DFT results

Task: estimate the PBEsol with the coupling to phonons result for Ac3PdPt2Sn3 (No. 189).
Answer: electronic heat capacity coefficient γel 8.22 mJ/(mol K²)

Task: estimate the PBEsol with the coupling to phonons result for Hf2BTe MAX phase.
Answer: electronic heat capacity coefficient γel 7.27 mJ/(mol K²)

Q: What does PBEsol with the coupling to phonons give for CsCl-type AgZn?
A: The electronic heat capacity coefficient γel is 1.56 mJ/(mol K²).

Q: What does PBEsol with the coupling to phonons give for Cu4CdIn (No. 216)?
A: The electronic heat capacity coefficient γel is 8.28 mJ/(mol K²).